{"compound": "rock-salt ZrN", "space_group": "Fm-3m", "system": "Li substituting for Zr, 3.7% Li", "method": "DFT (PBEsol)", "N(E) within ~0.4 eV of EF [states/eV per atom]": 0.282}
{"compound": "hexagonal Nb2Mn3Rh", "space_group": "P63/mmc", "method": "AM05", "N(E) within ~0.4 eV of EF [states/eV per atom]": 1.122}